First-principles data

According to TASK, MgMnSe2 in P-4m2 (+2% biaxial strain in the (001) plane) has an electron band mass of 1.42 m_0.
According to HSE06 + SOC, holes in triclinic CaSi<sub>2</sub>O<sub>5</sub> has a (S²σ/τ)_max at T = 300 K of 8.2 ×10¹⁰ W/(m K² s), a (S²σ/τ)_max at T = 600 K of 11 ×10¹⁰ W/(m K² s) and a (S²σ/τ)_max at T = 900 K of 13 ×10¹⁰ W/(m K² s).
At the r2SCAN level, orthorhombic V<sub>2</sub>Pd<sub>6</sub>Cu in Fmmm, orthorhombic shows a V 3d electron count per atom (filled states) of 3.7, a V 3d-band center vs. E<sub>F</sub> (occupied states) of -2.23 eV, a Pd 4d electron count per atom (filled states) of 9.3, a Pd 4d-band center vs. E<sub>F</sub> (occupied states) of -3.21 eV, a Cu 3d electron count per atom (filled states) of 9.7 and a Cu 3d-band center vs. E<sub>F</sub> (occupied states) of -2.85 eV.
According to r2SCAN, Ca3Ni2Zn2P4 in P-3m1 has a CIE 1976 lightness of 60, a CIELAB a* of -3, a CIE 1976 b* coordinate of -2 and a metric chroma C*<sub>ab</sub> of 3.
At the r²SCAN+rVV10 level, K3La2PmTe6 in C2/m (remark: 4f levels left out) shows an energy above the convex hull of 1 meV per atom, a volumetric mass density of 4.79 g/cm^3 and a SOC-corrected formation energy of -1.708 eV atom⁻¹.
At the r2SCAN level, tetragonal CaNi<sub>2</sub>GeSi in I4mm, tetragonal shows a G-modulus of 54.4 GPa, a Young's modulus (Y) of 139 GPa, a transverse contraction ratio of 0.28, a volumetric mass density of 5.45 g/cm^3, a bulk modulus of 104 GPa and a universal anisotropy index A^U of 0.29.
According to PET-MAD-S 1.6+D3(BJ) (machine-learned potential), rhombohedral ordered AlP<sub>0.5</sub>Sb<sub>0.5</sub> in R3m, rhombohedral (at 3 GPa) has an atomic volume of 23.4 Å3/atom.
At the r2SCAN level, MnFeGe2 in P4/mmm (-2.25% biaxial strain in the (100) plane) shows a calculated electronic band gap of 0.00 eV.
At the r²SCAN + SOC level, CB electrons in rhombohedral Sr<sub>4</sub>PdO<sub>6</sub> in R-3c, rhombohedral shows a S (600 K, doping 1e+18 cm⁻³) of -804 μV K⁻¹, a S (600 K, doping 1e+19 cm⁻³) of -605 μV K⁻¹, a S (600 K, doping 1e+20 cm⁻³) of -407 μV K⁻¹ and a S (600 K, doping 1e+21 cm⁻³) of -210 μV K⁻¹.
At the r2SCAN level, cubic Sc<sub>2</sub>RhPd in Fm-3m, cubic shows an atomic volume of 17.2 Å3/atom.
At the r2SCAN level, a substitutionally disordered alloy of Cu<sub>2</sub>ZnGe<sub>0.875</sub>Sn<sub>0.125</sub>S<sub>4</sub> in I-42m, tetragonal shows a mixing energy of 1.3 meV per atom, a ΔH<sub>mix</sub>/[x(1 − x)] of 0.097 eV per shared site, a volumetric mass density of 4.44 g/cm^3 and a unit-cell volume increase over the Vegard value of 0.0 %.
At the r2SCAN level, orthorhombic Cs<sub>2</sub>Li<sub>3</sub>AlO<sub>4</sub> in Ibam, orthorhombic shows an energy above the convex hull of 0.0 meV per atom, an E<sub>coh</sub> of 4.30 eV atom⁻¹ and a volumetric mass density of 4.30 g/cm^3.
At the r²SCAN+rVV10 level, In2MoO4(TeO3)2 in P21/c shows a C<sub>46</sub> of -10.3 GPa.
According to r2SCAN, tetragonal ThPd<sub>2</sub>Si<sub>2</sub> in I4/mmm, tetragonal has a square root of the per-axis mean-square displacement (MSD) of Th at 0 K of 0.029 Å, a square root of the per-axis mean-square displacement (MSD) of Pd at 0 K of 0.039 Å and a square root of the per-axis mean-square displacement (MSD) of Si at 0 K of 0.049 Å.
According to r²SCAN+rVV10, cubic Ba<sub>6</sub>Pb<sub>2</sub>NF in Fm-3m, cubic has an atomic volume of 33.5 Å3/atom.
According to r²SCAN+U, Ru2VO4F2 in Pmn21 has a max. atomic moment of 1.38 Bohr magnetons, a saturation magnetisation μ_0M_s of 0.00 T and an absolute value of the spin polarization at E<sub>F</sub> of 0.00 %.